Computed values

SrScAgTe₃ [No. 12]
functional: DFT (LDA)
remark: doubtful: it includes the strain energy of another functional's geometry
formation enthalpy: -1.05 eV atom⁻¹

SrAg₅ [No. 216]
functional: SCAN
remark: doubtful: it includes the strain energy of another functional's geometry
formation enthalpy: -0.16 eV atom⁻¹

Mn₃Os₅ [No. 65]
functional: DFT-r2SCAN
formation enthalpy: 0.02 eV atom⁻¹

CdNbCu₄ [No. 216]
functional: vdW-DF-cx
formation enthalpy: 0.11 eV atom⁻¹

Cu₂HgSnTeS₃ [No. 8]
functional: DFT-r2SCAN
formation enthalpy: -0.31 eV atom⁻¹

chalcopyrite ZnSnSb₂
functional: HSEsol
formation enthalpy: -0.10 eV atom⁻¹

CaInGaTe₂S₂ [No. 1]
functional: DFT-PBEsol
formation enthalpy: -0.81 eV atom⁻¹

MoRh2Cu [Cmcm]
functional: DFT-r2SCAN
formation enthalpy: -0.10 eV atom⁻¹

SnTiBr₆ [No. 225]
functional: DFT-r2SCAN
formation enthalpy: -1.14 eV atom⁻¹

In0.625Ga0.375Se [P63/mmc], random alloy
functional: r²SCAN+rVV10
formation enthalpy: -0.65 eV atom⁻¹

AgBa₂Br₅ [No. 15]
functional: DFT (LDA)
remark: doubtful: it includes the strain energy of another functional's geometry
formation enthalpy: -2.13 eV atom⁻¹

AgAu3Hg2O8 [P-1]
functional: optB88-vdW
remark: doubtful: it includes the strain energy of another functional's geometry
formation enthalpy: -0.41 eV atom⁻¹

AgIn [No. 63]
functional: r²SCAN+rVV10
formation enthalpy: -0.02 eV atom⁻¹

Pb₂RuBiO₆ [No. 14]
functional: DFT-HSE06
remark: not the ground state
formation enthalpy: -0.97 eV atom⁻¹

HgCd₃Ta₄O₁₄ [No. 166]
functional: DFT-HSE06
formation enthalpy: -2.25 eV atom⁻¹

Y3Mg7 [C2/m]
functional: DFT-r2SCAN
formation enthalpy: -0.07 eV atom⁻¹